Crystal  Space group  Functional  Result
MgPtCd2  Fm-3m  r²SCAN  unit cell volume (16 atoms) 288.3 Å³
Nb<sub>2</sub>Ca<sub>4</sub>O<sub>9</sub>  P3c1, no. 158  r²SCAN  cell volume 394.8 Å³; number of atoms in the cell 30